{"formula": "MgRh₆As₄", "sg": "P6̄m2", "xc": "DFT-r2SCAN", "T_c assuming an effective Coulomb repulsion μ* of 0.10 [K]": 1.3, "T_c assuming an effective Coulomb repulsion μ* of 0.16 [K]": 0.31}
{"formula": "LaIr₂GeSi", "sg": "I4mm", "xc": "PBEsol+SOC", "T_c assuming an effective Coulomb repulsion μ* of 0.10 [K]": 0.00, "T_c assuming an effective Coulomb repulsion μ* of 0.16 [K]": 0.00}
{"formula": "Zr₃C₂O", "sg": "C2/m", "xc": "DFT-r2SCAN", "T_c assuming an effective Coulomb repulsion μ* of 0.10 [K]": 1.9, "T_c assuming an effective Coulomb repulsion μ* of 0.16 [K]": 0.31}
{"formula": "Nb₂BN", "sg": "Cmcm", "xc": "DFT-r2SCAN", "T_c assuming an effective Coulomb repulsion μ* of 0.10 [K]": 5.2, "T_c assuming an effective Coulomb repulsion μ* of 0.16 [K]": 2.1}
{"formula": "GeSbTe₃", "sg": "R3m", "xc": "DFT-r2SCAN", "T_c assuming an effective Coulomb repulsion μ* of 0.10 [K]": 1.2, "T_c assuming an effective Coulomb repulsion μ* of 0.16 [K]": 0.42}
{"formula": "Y8C3NS4", "sg": "R-3m", "xc": "DFT-r2SCAN", "T_c assuming an effective Coulomb repulsion μ* of 0.10 [K]": 0.00, "T_c assuming an effective Coulomb repulsion μ* of 0.16 [K]": 0.00}
{"formula": "L12 TiIr3", "sg": "Pm-3m", "xc": "PBEsol+SOC", "T_c assuming an effective Coulomb repulsion μ* of 0.10 [K]": 0.56, "T_c assuming an effective Coulomb repulsion μ* of 0.16 [K]": 0.00}
{"formula": "La₈GeAs₃Se₄", "sg": "R3̄m", "xc": "DFT-r2SCAN", "T_c assuming an effective Coulomb repulsion μ* of 0.10 [K]": 0.00, "T_c assuming an effective Coulomb repulsion μ* of 0.16 [K]": 0.00}
{"formula": "LaNi2As2", "sg": "P4/nmm", "xc": "DFT-r2SCAN", "T_c assuming an effective Coulomb repulsion μ* of 0.10 [K]": 5.0, "T_c assuming an effective Coulomb repulsion μ* of 0.16 [K]": 3.4}
{"formula": "Sr₂ScPd₇P₃", "sg": "I4̄m2", "xc": "DFT-r2SCAN", "T_c assuming an effective Coulomb repulsion μ* of 0.10 [K]": 0.00, "T_c assuming an effective Coulomb repulsion μ* of 0.16 [K]": 0.00}
{"formula": "Ag₅Al₃", "sg": "C2/m", "xc": "DFT-r2SCAN", "T_c assuming an effective Coulomb repulsion μ* of 0.10 [K]": 0.00, "T_c assuming an effective Coulomb repulsion μ* of 0.16 [K]": 0.00}
{"formula": "BaSn₃", "sg": "P6₃/mmc", "xc": "DFT-r2SCAN", "T_c assuming an effective Coulomb repulsion μ* of 0.10 [K]": 3.5, "T_c assuming an effective Coulomb repulsion μ* of 0.16 [K]": 2.0}
{"formula": "Au2InGa2", "sg": "P63/mmc", "xc": "PBEsol+SOC", "T_c assuming an effective Coulomb repulsion μ* of 0.10 [K]": 0.77, "T_c assuming an effective Coulomb repulsion μ* of 0.16 [K]": 0.18}
{"formula": "Hf2Al", "sg": "I4/mcm", "xc": "DFT-r2SCAN", "T_c assuming an effective Coulomb repulsion μ* of 0.10 [K]": 2.1, "T_c assuming an effective Coulomb repulsion μ* of 0.16 [K]": 0.80}
{"formula": "Ba₄RhAuZn₂", "sg": "P6̄m2", "xc": "PBEsol+SOC", "T_c assuming an effective Coulomb repulsion μ* of 0.10 [K]": 0.00, "T_c assuming an effective Coulomb repulsion μ* of 0.16 [K]": 0.00}
{"formula": "Lu₃SnC", "sg": "Pm3̄m", "xc": "DFT-r2SCAN", "T_c assuming an effective Coulomb repulsion μ* of 0.10 [K]": 0.00, "T_c assuming an effective Coulomb repulsion μ* of 0.16 [K]": 0.00}